{"compound": "Y3AuZn2", "space_group": "P-3m1", "method": "PBEsol", "mean density of states in a window of roughly ±0.2 eV centred on EF [states/eV per atom]": 0.804, "polycrystalline shear modulus in the Voigt-Reuss-Hill approximation [GPa]": 32.70, "VRH-averaged elastic modulus E [GPa]": 85.87, "elastic stiffness coefficient c11 [GPa]": 126.5, "elastic stiffness coefficient c12 [GPa]": 55.30, "elastic stiffness coefficient c13 [GPa]": 49.65}
{"compound": "V₃CuN", "space_group": "No. 221", "system": "at the lattice parameters of Co₃CuN", "method": "PBEsol", "mean density of states in a window of roughly ±0.2 eV centred on EF [states/eV per atom]": 0.839, "polycrystalline shear modulus in the Voigt-Reuss-Hill approximation [GPa]": 149.9, "VRH-averaged elastic modulus E [GPa]": 401.2, "elastic stiffness coefficient c11 [GPa]": 711.4, "elastic stiffness coefficient c12 [GPa]": 264.0, "elastic stiffness coefficient c44 [GPa]": 114.1}
{"compound": "MgYCu₂", "space_group": "No. 225", "method": "r2SCAN+D3(BJ)+SOC", "mean density of states in a window of roughly ±0.2 eV centred on EF [states/eV per atom]": 0.724, "average electron speed at the Fermi level [10⁵ m/s]": 4.839}
{"compound": "Ti₄IrPd", "space_group": "No. 123", "method": "PBEsol", "mean density of states in a window of roughly ±0.2 eV centred on EF [states/eV per atom]": 0.591, "polycrystalline shear modulus in the Voigt-Reuss-Hill approximation [GPa]": 78.93, "VRH-averaged elastic modulus E [GPa]": 205.6, "elastic stiffness coefficient c11 [GPa]": 269.4, "elastic stiffness coefficient c12 [GPa]": 126.5, "elastic stiffness coefficient c13 [GPa]": 142.4}
{"compound": "CaIn₂Ge₂", "space_group": "No. 164", "method": "optB88-vdW", "mean density of states in a window of roughly ±0.2 eV centred on EF [states/eV per atom]": 0.156}
{"compound": "VTiCN", "space_group": "R3m", "system": "at 2.5 GPa", "method": "PBEsol", "mean density of states in a window of roughly ±0.2 eV centred on EF [states/eV per atom]": 0.404, "average electron speed at the Fermi level [10⁵ m/s]": 4.458}
{"compound": "InSbTe₃", "space_group": "No. 10", "system": "atomically thin sheet, 2-layer", "method": "rev-vdW-DF2", "remark": "doubtful: the k-mesh, or the interpolation on it, may be too coarse", "mean density of states in a window of roughly ±0.2 eV centred on EF [states/eV per atom]": 0.358}
{"compound": "Ti₆InSb₂", "space_group": "No. 189", "method": "r2SCAN-L", "mean density of states in a window of roughly ±0.2 eV centred on EF [states/eV per atom]": 0.575}
{"compound": "Mo₂SiGe₃", "space_group": "No. 38", "method": "r2SCAN", "mean density of states in a window of roughly ±0.2 eV centred on EF [states/eV per atom]": 0.113, "direction-averaged Drude plasma frequency [eV]": 2.083, "(ρλ)_avg over directions [10⁻¹⁶ Ω m²]": 64.54}
{"compound": "CdZn", "space_group": "No. 221", "method": "TM", "mean density of states in a window of roughly ±0.2 eV centred on EF [states/eV per atom]": 0.371}
{"compound": "Ba₂Au₂Zn", "space_group": "No. 12", "method": "PBEsol", "mean density of states in a window of roughly ±0.2 eV centred on EF [states/eV per atom]": 0.657}
{"compound": "ScZrCoZn", "space_group": "No. 99", "system": "+1.5% shear deformation between [001] and [100]", "method": "PBEsol", "mean density of states in a window of roughly ±0.2 eV centred on EF [states/eV per atom]": 0.828, "average electron speed at the Fermi level [10⁵ m/s]": 2.549, "spin polarisation near the Fermi level [%]": -5.01, "maximum spin magnetic moment on a single atom [μ_B]": 0.660, "energy relative to the unstrained structure [meV atom⁻¹]": 0.575, "stress in shear [GPa]": 0.718}